{"formula": "CaRuSi₃(103)", "sg": "#107", "xc": "r2SCAN", "surface formation energy [J m⁻²]": 1.34}
{"formula": "IrBe(111)", "sg": "#63", "xc": "PBE", "surface formation energy [J m⁻²]": 2.32}
{"formula": "YNi₂Ge₂(112)", "sg": "#139", "case": "no spin", "xc": "r2SCAN", "surface formation energy [J m⁻²]": 1.54}
{"formula": "3R-calcium disilicide(0001)", "xc": "r2SCAN", "surface formation energy [J m⁻²]": 1.21}
{"formula": "Na₃In₂CoO₆(010)", "sg": "#12", "case": "4.7 Å film", "xc": "PBEsol+U", "remark": "doubtful: it includes the strain energy of another functional's geometry", "surface formation energy [J m⁻²]": 1.40}
{"formula": "corundum-type indium sulfide(0001)", "case": "5.9 Å film", "xc": "PBEsol", "surface formation energy [J m⁻²]": 0.34}
{"formula": "NiSnSb2", "sg": "R3m", "case": "(11-20) surface, 8.4 Å film", "xc": "PBEsol", "surface formation energy [J m⁻²]": 0.12}
{"formula": "B19 WIr(100)", "sg": "#51", "xc": "PBE", "surface formation energy [J m⁻²]": 2.65}
{"formula": "Ni (nickel)", "case": "(111)-oriented surface, 4.1 Å film", "measured": "Ni (Fm-3m): mean surface energy = 2.28 J/m² (crystal-vapor)", "xc": "EAM (force field)", "surface formation energy [J m⁻²]": 1.44}
{"formula": "Be₃ZnO₄(110)", "sg": "#38", "case": "3.9 Å film", "xc": "PBEsol", "surface formation energy [J m⁻²]": 1.28}
{"formula": "Ag₂Cu₂Al(110)", "sg": "#107", "case": "6.3 Å film", "xc": "PET-OMAD-S (machine-learned potential)", "surface formation energy [J m⁻²]": 1.20}
{"formula": "InGaAl₂N₄(010)", "sg": "#8", "case": "8.1 Å film", "xc": "PET-OMAD-S+D3(BJ) (machine-learned potential)", "surface formation energy [J m⁻²]": 2.23}